[r²SCAN+rVV10] C10H8I2N2Ni (C2/c): conventional cell volume = 1113 Å³, number of formula units Z = 4, volume per atom = 12.10 Å³
[PET-OMAD-S (machine-learned potential)] Hf6TaNbAl4 (C2/m): unit cell volume = 449.4 Å³, number of formula units Z = 2
[PET-MAD-S 1.6 (machine-learned potential)] W5Mo3 (P-4m2): unit cell volume = 128.5 Å³, number of formula units Z = 1
[r²SCAN] CdBeSe2 (I-42d): volume of the conventional unit cell = 354.9 Å³, number of formula units Z = 4, volume per atom = 22.18 Å³
[r²SCAN] defect chalcopyrite zinc gallium sulfide: unit cell volume (14 atoms) = 293.3 Å³, volume per atom = 20.95 Å³
[PET-OMat-S (machine-learned potential)] SnSiGe2 (P3m1): unit cell volume = 309.6 Å³, number of formula units Z = 3, volume per atom = 25.80 Å³
[DFT-LDA] K2BiIO6 (Fm-3m): cell volume V = 589.8 Å³, number of atoms in the cell = 40
[r²SCAN+U] CuMg14ZnO16 (Pmmm): unit cell volume (Z = 1) = 298.6 Å³